{"formula": "lutetium scandate", "sg": "P63cm", "xc": "DFT-r2SCAN", "remark": "signs depend on the cell's orientation", "second-order NLO tensor element d33 [pm/V]": 1.10, "second-order NLO tensor element d31 [pm/V]": -0.46}
{"formula": "PbFeO3", "sg": "R-3", "xc": "r2SCAN+U", "minimum Fe–O interatomic distance [angstrom]": 2.00, "minimum Pb–O interatomic distance [angstrom]": 2.25}